Computed values

Calculations on ScMg2Rh3 (P-3m1) with r2SCAN yield a volume of 15.3 Å³/atom.

With MS-B86bl, we obtain for intermetallic TaRuNi4 (F-43m) a volume of 11.9 Å³/atom.

With HSE06, we obtain for In7PAs4Sb2 (R3m) a volume of 29.9 Å³/atom.

Calculations on the strontium calcium silicide Sr2Ca3Si4 (P21/c) with r2SCAN yield a volume of 27.4 Å³/atom.

Calculations on Tb2TiAl9 (P4/mmm) with r2SCAN yield a volume of 17.9 Å³/atom.

With r2SCAN, we obtain for the cobalt platinum nickel silicide CoPtNiSi3 (Pmm2) (-0.5% biaxial strain in the (100) plane) a volume of 13.5 Å³/atom.

Calculations on the cesium potassium gold selenide CsKAu2Se2 (Amm2) with r2SCAN+rVV10 yield a volume of 32.2 Å³/atom.

Calculations on Nb2WMo9 (Immm) with r2SCAN yield a volume of 16.0 Å³/atom.

Calculations on Sr4P2HBr (R-3m) with r2SCAN yield a volume of 29.2 Å³/atom.

With revTPSS, we obtain for Cd2Be2S3Se (Amm2) a volume of 20.2 Å³/atom.

Calculations on the cesium rubidium chromium oxide Cs2RbCrO4 (C2) with r2SCAN+U yield a volume of 22.9 Å³/atom.

With r2SCAN, we obtain for the sodium barium calcium nitride Na21Ba14CaN6 (C2/m) a volume of 40.7 Å³/atom.